DFT results

Task: estimate the DFT (r2SCAN) result for SrCa₃U₂N₆ (strontium calcium uranium nitride) (C2/m).
Answer: average electron effective mass 0.98 m0

Task: estimate the revTPSS result for MgCu₂GeTeSe₃ (Cm) (remark: doubtful: it includes the strain energy of another functional's geometry).
Answer: formation enthalpy -0.38 eV per atom

Task: estimate the HSE06 + SOC result for negative charge carriers (e⁻) in BaY₂Si₂O₇F₂ (P-1).
Answer: 600 K Seebeck coefficient when doped to 1e+18 carriers per cubic centimeter -541 μV/K, 600 K Seebeck coefficient when doped to 1e+19 carriers per cubic centimeter -345 μV/K, 600 K Seebeck coefficient when doped to 1e+20 carriers per cubic centimeter -168 μV/K and 600 K Seebeck coefficient when doped to 1e+21 carriers per cubic centimeter -71 μV/K

Q: What does r²SCAN+rVV10 with HSE06 band edges give for I-4 Ti3Ge(101) on R-3c InF3(01-12) (remark: this method failed a lab check: a barrier's change between two metals on one substrate)?
A: The φBn is 0.29 eV and the φBp is 6.14 eV.